First-principles data

compound	symmetry	method	result
AuIr2Ti2	P4/mbm, tetragonal	DFT-r2SCAN	mean atoms-in-molecules (AIM) charge on Ti 1.57 e; mean atoms-in-molecules (AIM) charge on Ir -1.33 e; mean atoms-in-molecules (AIM) charge on Au -0.47 e
Hf3MnFe2	P4/mmm	DFT-r2SCAN	mean atoms-in-molecules (AIM) charge on Hf 1.15 e; mean atoms-in-molecules (AIM) charge on Mn -0.90 e; mean atoms-in-molecules (AIM) charge on Fe -1.28 e
InNiNb4C2	P-6m2, hexagonal	DFT-r2SCAN	mean atoms-in-molecules (AIM) charge on Nb 1.29 e; mean atoms-in-molecules (AIM) charge on Ni -0.94 e; mean atoms-in-molecules (AIM) charge on In -0.50 e; mean atoms-in-molecules (AIM) charge on C -1.87 e
Rb3PaU2Te6	C2/m	r2SCAN+rVV10	mean atoms-in-molecules (AIM) charge on Rb 0.77 e; mean atoms-in-molecules (AIM) charge on Pa 1.81 e; mean atoms-in-molecules (AIM) charge on U 1.66 e; mean atoms-in-molecules (AIM) charge on Te -1.24 e
PdFe2Se4	C2/m, monoclinic	DFT-r2SCAN	mean atoms-in-molecules (AIM) charge on Fe 1.00 e; mean atoms-in-molecules (AIM) charge on Pd 0.25 e; mean atoms-in-molecules (AIM) charge on Se -0.56 e
ZnTiZr2C	P4/mmm, tetragonal	DFT-r2SCAN	mean atoms-in-molecules (AIM) charge on Zr 1.39 e; mean atoms-in-molecules (AIM) charge on Ti 1.18 e; mean atoms-in-molecules (AIM) charge on Zn -1.54 e; mean atoms-in-molecules (AIM) charge on C -2.43 e
Cu4Sn2S5	R-3m	DFT-r2SCAN	mean atoms-in-molecules (AIM) charge on Cu 0.59 e; mean atoms-in-molecules (AIM) charge on Sn 1.08 e; mean atoms-in-molecules (AIM) charge on S -0.91 e
Ti3TeI4Br3	P3m1	r2SCAN+U+rVV10	mean atoms-in-molecules (AIM) charge on Ti 1.65 e; mean atoms-in-molecules (AIM) charge on Te -0.82 e; mean atoms-in-molecules (AIM) charge on I -0.55 e; mean atoms-in-molecules (AIM) charge on Br -0.64 e
Nb3Ti7	Immm, orthorhombic	DFT-r2SCAN	mean atoms-in-molecules (AIM) charge on Ti 0.63 e; mean atoms-in-molecules (AIM) charge on Nb -1.47 e
Mn24Ta5	I-43m, cubic	DFT-r2SCAN	mean atoms-in-molecules (AIM) charge on Ta 0.57 e; mean atoms-in-molecules (AIM) charge on Mn -0.12 e
TiLa3Se6	Cmc2_1, orthorhombic	r2SCAN+rVV10	mean atoms-in-molecules (AIM) charge on La 1.86 e; mean atoms-in-molecules (AIM) charge on Ti 1.57 e; mean atoms-in-molecules (AIM) charge on Se -1.19 e
U2PaNa3Se6	C2/m, monoclinic	r2SCAN+rVV10	mean atoms-in-molecules (AIM) charge on Na 0.86 e; mean atoms-in-molecules (AIM) charge on Pa 1.93 e; mean atoms-in-molecules (AIM) charge on U 1.75 e; mean atoms-in-molecules (AIM) charge on Se -1.33 e